Q: What does LDA give for Y6AsPTe4 (P2/m, No. 10) (1 + 1 superlattice) (remark: doubtful: it includes the strain energy of another functional's geometry)?
A: The ΔHf is -1.57 eV per atom.

Q: What does r2SCAN give for TaNbWSi6 (P2, No. 3)?
A: The ΔHf is -0.41 eV per atom.

Task: estimate the TM result for Hf4TiSe8Te2 (P3m1, No. 156) (remark: doubtful: it includes the strain energy of another functional's geometry).
Answer: ΔHf -1.22 eV per atom

Q: What does PBEsol give for PtNi2Pb (I-4m2, No. 119)?
A: The ΔHf is 0.07 eV per atom.

Q: What does r2SCAN give for Ti5Ge2Sb (I4/mcm, No. 140)?
A: The ΔHf is -0.68 eV per atom.

Task: estimate the r2SCAN result for LaYCo2Si4 (Pm, No. 6).
Answer: ΔHf -0.71 eV per atom

Q: What does r2SCAN give for MgHf4Zr5 (P4/mmm)?
A: The ΔHf is 0.05 eV per atom.

Q: What does MACE-MPA-0 (machine-learned potential) give for Fe5Co3PtNi (P4mm, No. 99) (remark: doubtful: it relaxed to a cell whose proportions differ from the given one's by over 8%)?
A: The ΔHf is -0.03 eV per atom.

Task: estimate the AM05 result for Cu2CdSnSe3Te (Amm2, No. 38) (remark: doubtful: it includes the strain energy of another functional's geometry).
Answer: ΔHf -0.21 eV per atom

Task: estimate the r2SCAN result for Ba6PtAg (P-31c, No. 163).
Answer: ΔHf -0.34 eV per atom

Task: estimate the r2SCAN+rVV10 result for a chemically disordered alloy of La0.267In0.733Te (Fm-3m, No. 225).
Answer: ΔHf -0.78 eV per atom

Task: estimate the r2SCAN+rVV10 result for PdCu2Sb2 (P1, No. 1).
Answer: ΔHf -0.16 eV per atom

Q: What does r2SCAN+rVV10 give for KCdScBr6 (P-31c, No. 163)?
A: The ΔHf is -1.65 eV per atom.

Q: What does r2SCAN give for Th3As2N2 (C2/m, No. 12)?
A: The ΔHf is -1.80 eV per atom.

Q: What does r2SCAN give for AlSF (P3m1, No. 156)?
A: The ΔHf is -2.22 eV per atom.

Task: estimate the r2SCAN result for Rb2NaIrH6 (Fm-3m, No. 225).
Answer: ΔHf -0.43 eV per atom

Q: What does r2SCAN give for V3GaC (Cmcm, No. 63)?
A: The ΔHf is -0.49 eV per atom.

Q: What does r2SCAN give for a chemically disordered alloy of Cu2.25Fe0.75Sn (P63/mmc, No. 194)?
A: The ΔHf is 0.10 eV per atom.

Task: estimate the PBEsol result for In4AlAs2Bi3 (Imm2, No. 44).
Answer: ΔHf -0.02 eV per atom

Task: estimate the r2SCAN+rVV10 result for C18H10O3S3 (P-1, No. 2).
Answer: ΔHf -0.08 eV per atom

Task: estimate the r2SCAN result for Ni4Sn (Imma, No. 74).
Answer: ΔHf -0.04 eV per atom

Q: What does r2SCAN give for NbRuCo (P63/mmc)?
A: The ΔHf is -0.19 eV per atom.

Task: estimate the TM result for Ni5GeGa (P4/mmm, No. 123).
Answer: ΔHf -0.21 eV per atom

Q: What does r2SCAN+SOC give for KInS (Pnma, No. 62)?
A: The ΔHf is -0.72 eV per atom.

Q: What does r2SCAN give for Sc2ZrNi3Al3 (Amm2, No. 38)?
A: The ΔHf is -0.66 eV per atom.

Q: What does r2SCAN+rVV10 give for C4H12Cl3N4O2Rh (P-1, No. 2)?
A: The ΔHf is -0.40 eV per atom.

Task: estimate the r2SCAN+rVV10 result for SnTe3 (Cmcm).
Answer: ΔHf -0.08 eV per atom

Task: estimate the r2SCAN result for Nb4Mo3Fe (Pmmm, No. 47).
Answer: ΔHf -0.06 eV per atom

Q: What does r2SCAN+U give for trirutile-type NiTa2O6?
A: The ΔHf is -2.79 eV per atom.

Q: What does r2SCAN+rVV10 give for PdVSe5 (Cmcm, No. 63)?
A: The ΔHf is -0.44 eV per atom.

Task: estimate the r2SCAN result for Gd2FeC2 (C2/m, No. 12).
Answer: ΔHf -0.26 eV per atom

Q: What does LDA give for La2Ru4GeSb3 (P-4m2, No. 115) (remark: doubtful: it includes the strain energy of another functional's geometry)?
A: The ΔHf is -0.48 eV per atom.